Q: What does r2SCAN meta-GGA give for silver platinum oxide (Ag2Pt2O7) (Fd-3m, No. 227)?
A: The magnetic moment at the Pt site is 0.14 μ_B.

Task: estimate the r²SCAN+U result for NaTl2WF6 (C2/m).
Answer: magnetic moment at the W site 1.50 μ_B